Calculated properties

Crystal	Symmetry	System	Method	Remark	Result
YTiSe	#129	-	r²SCAN	-	total magnetic moment per atom 0.27 μ_B/atom
IrNb₃(PO₄)₆	#146	-	r²SCAN	-	static εr 11.0
BaMo4O8(PO4)2	I-42m	Fe on Mo's site	r²SCAN with HSE06 band edges	further charges may be stable	(0/−1) level relative to the valence band maximum 1.20 eV; (0/−1) level's depth below the conduction band minimum 2.01 eV
Zn₂Si₂SbAs₃	#5	-	r²SCAN	-	κL along a at 300 K (BTE, r2SCAN) 16.42 W m⁻¹ K⁻¹; κ_lat,b (300 K, BTE, r2SCAN) 15.81 W m⁻¹ K⁻¹; lattice thermal conductivity κL in the c direction at 300 K from the phonon BTE with the r2SCAN functional 17.38 W m⁻¹ K⁻¹; Λ50 at 300 K (phonon BTE, r2SCAN) 229.7 nm; isotropic average of the lattice thermal conductivity tensor at 300 K without isotopic disorder (phonon Boltzmann equation, r2SCAN meta-GGA) 17.08 W m⁻¹ K⁻¹; proportion of heat-carrying phonon scattering due to four-phonon interactions in an r2SCAN BTE calculation at 300 K 9.6 %